DFT results

tetragonal Mn2PrSi2C in P4/mmm, #123 by r2SCAN → shear modulus 93.7 GPa, Young's modulus of elasticity 223 GPa
IrAl3 in P63/mmc by r2SCAN → shear modulus 63.2 GPa, Young's modulus of elasticity 168 GPa, transverse contraction ratio 0.33, mass per unit volume 7.42 g/cm3, bulk modulus B 165 GPa, universal elastic anisotropy (A_U) 1.7
orthorhombic In2Pd2Y3 in Cmmm, #65 by r2SCAN → shear modulus 31.2 GPa, Young's modulus of elasticity 82.1 GPa, transverse contraction ratio 0.32, mass per unit volume 7.08 g/cm3, bulk modulus B 73.7 GPa, universal elastic anisotropy (A_U) 1.3
ZrRu6Ga5 in Cmmm by r2SCAN → shear modulus 98.4 GPa, Young's modulus of elasticity 256 GPa, transverse contraction ratio 0.30, mass per unit volume 10.3 g/cm3, bulk modulus B 216 GPa, universal elastic anisotropy (A_U) 0.08
TlFeTeO6 in P-31c by r2SCAN+U → shear modulus 57.9 GPa, Young's modulus of elasticity 153 GPa, transverse contraction ratio 0.33, mass per unit volume 7.30 g/cm3, bulk modulus B 141 GPa, universal elastic anisotropy (A_U) 0.29
C6H10 in P-1 by r2SCAN+rVV10 → shear modulus 7.4 GPa, Young's modulus of elasticity 17.9 GPa, transverse contraction ratio 0.22, mass per unit volume 1.14 g/cm3, bulk modulus B 10.4 GPa, universal elastic anisotropy (A_U) 0.78
Ca2PtAlO6 in P21/c by r2SCAN → shear modulus 87.2 GPa, Young's modulus of elasticity 227 GPa, transverse contraction ratio 0.30, mass per unit volume 6.12 g/cm3, bulk modulus B 188 GPa, universal elastic anisotropy (A_U) 0.14
hexagonal Sn5PdCa3 in P-62m, #189 by r2SCAN → shear modulus 16.6 GPa, Young's modulus of elasticity 45.1 GPa, transverse contraction ratio 0.36, mass per unit volume 5.80 g/cm3, bulk modulus B 52.9 GPa, universal elastic anisotropy (A_U) 3.3